First-principles data

PET-MAD-S 1.6 (machine-learned potential) gives the Ag-Cu-Al compound Ag2CuAl [I-4m2, no. 119] a frequency of the lowest Γ-point optical mode (negative values denote imaginary frequencies) of 105.8 1/cm.

r²SCAN+rVV10 gives the potassium mercury selenide K2Hg3Se4 [Ibam, no. 72] a theoretical energy band gap of 1.51 eV.

MACE-MPA-0 (machine-learned potential) predicts that ZrTi2TaN4 [P4mm] has a bulk modulus B of 264 GPa.

PET-MAD-S 1.6 (machine-learned potential) predicts that the titanium ruthenium germanide TiRuGe [P4/nmm, no. 129] has a frequency of the lowest Γ-point optical mode (negative values denote imaginary frequencies) of 145.9 1/cm.